{"compound": "Ga1 Sb1", "space_group": "I4̄m2", "method": "r2SCAN", "magnetic moment [μB per formula unit]": 0.00}
{"compound": "Co2 Fe1 Ni3", "space_group": "C2/m", "method": "LDA", "remark": "another spin order may be lower", "magnetic moment [μB per formula unit]": 7.46}
{"compound": "MoSbF6", "space_group": "P-3", "method": "PBEsol", "remark": "not the ground state; doubtful: the cells may be in different spin or electronic states, so their differences needn't come from the stated change", "magnetic moment [μB per formula unit]": 2.33}
{"compound": "Mn1 Ru4 Sn3", "space_group": "I4/mmm", "method": "r2SCAN", "magnetic moment [μB per formula unit]": 0.00}